Simulation summary

Within r²SCAN, the (100) O4Y2Zn surface [C2/m] (outermost layer O, subsurface O and Y) is found to have a surface energy σ of 0.71 J/m2.